| Formula | Space group | Method | Result |
|---|---|---|---|
| Hf2Ni2AlSb | #122 | r2SCAN meta-GGA | conventional cell volume (24 atoms) 428.6 Å³ |
| Ra2CdAs2 | #36 | r2SCAN+rVV10 | conventional cell volume (Z = 4) 692.8 Å³ |
| Nb3As | Pm-3n | DFT-LDA | conventional cell volume 131.1 Å³; number of atoms in the cell 8; volume per atom 16.39 Å³ |
| Ba2Cd2Cu4ZnHg | #21 | r2SCAN meta-GGA | conventional cell volume 448.6 Å³; number of formula units Z 2 |
| Rb4SeS4 | #215 | DFT (PBE) | conventional cell volume 317.8 Å³; number of atoms in the cell 9; volume per atom 35.31 Å³ |
| CoCu2Al6 | #164 | DFT (PBEsol) | conventional cell volume 139.2 Å³; number of formula units Z 1 |
| AuCu3-type YSn3 | Pm-3m | LAK | conventional cell volume 108.4 Å³; number of formula units Z 1 |
| SrRh2 | #194 | r2SCAN meta-GGA | conventional cell volume 227.3 Å³; number of atoms in the cell 12 |
| CaY6Au | #187 | DFT (PBE) | conventional cell volume (8 atoms) 241.8 Å³ |
| SnSi | R3m | GFN1-xTB (tight binding) | conventional cell volume (hexagonal axes) 806.1 Å³; number of formula units Z 15 |
| AlZr4N3 | P63/mmc | r2SCAN meta-GGA | conventional cell volume 227.4 Å³; number of atoms in the cell 16; volume per atom 14.21 Å³ |
| vanadia (V2O5) | #139 | PET-MAD-S 1.6 (machine-learned potential) | conventional cell volume 212.8 Å³; number of formula units Z 2 |
| Ga2B2As3Sb | #1 | MACE-MPA-0 (machine-learned potential) | conventional cell volume 155.7 Å³; number of atoms in the cell 8; volume per atom 19.47 Å³ |
| Ba3InS4Cl | #140 | HSE06 hybrid DFT | conventional cell volume 1022 Å³; number of formula units Z 4; volume per atom 28.38 Å³ |
| Na2RuZnH6 | #225 | r2SCAN meta-GGA | conventional cell volume 357.6 Å³; number of formula units Z 4 |
| Cd8Se7Te | #12 | DFT (PBEsol) | conventional cell volume 728.9 Å³; number of formula units Z 2; volume per atom 22.78 Å³ |
| Co2PtNiSi2 | #115 | r2SCAN meta-GGA | conventional cell volume 76.84 Å³; number of atoms in the cell 6 |
| NaCl2 | #12 | BEEF-vdW | conventional cell volume 324.4 Å³; number of atoms in the cell 12 |
| Zr4C3N | #194 | r2SCAN meta-GGA | conventional cell volume (Z = 2) 208.0 Å³ |
| Rh2CuAl3 | P3m1 | optB88-vdW | conventional cell volume 87.78 Å³; number of formula units Z 1 |
| cubic Laves phase LaIr2 | - | r2SCAN+rVV10 | conventional cell volume 451.7 Å³; number of atoms in the cell 24 |
| LaAs2P3 | #11 | r2SCAN+rVV10 | conventional cell volume (Z = 2) 265.2 Å³ |
| ordered Cd0.8Zn0.2S0.6Te0.4 | #107 | MACE-MPA-0 (machine-learned potential) | conventional cell volume (20 atoms) 483.1 Å³ |
| HfZrPtSe6 | #156 | PBE+D3(BJ) | conventional cell volume (9 atoms) 206.7 Å³; volume per atom 22.96 Å³ |
| NiCu2Al3 | #42 | r2SCAN meta-GGA | conventional cell volume (24 atoms) 320.8 Å³ |
| Ba4CdScRuMoO12 | Pmmn | r2SCAN+U+rVV10 | conventional cell volume 554.4 Å³; number of atoms in the cell 40 |
| rock-salt rubidium hydride | - | DFT-LDA | conventional cell volume 193.4 Å³; number of formula units Z 4 |
| BiTaSe4 | #65 | MACE-MPA-0 (machine-learned potential) | conventional cell volume (Z = 2) 341.1 Å³ |
| Hg3S2 | #2 | HSE06+D3 | conventional cell volume (Z = 1) 120.0 Å³ |
| zinc diphosphide (ZnP2) | #14 | r2SCAN meta-GGA | conventional cell volume 937.4 Å³; number of atoms in the cell 48; volume per atom 19.53 Å³ |
| CaPt3P | I4mm | HSE06 hybrid DFT | conventional cell volume 173.6 Å³; number of atoms in the cell 10 |
| Pd5Cd | #12 | DFT-LDA | conventional cell volume 352.8 Å³; number of atoms in the cell 24; volume per atom 14.70 Å³ |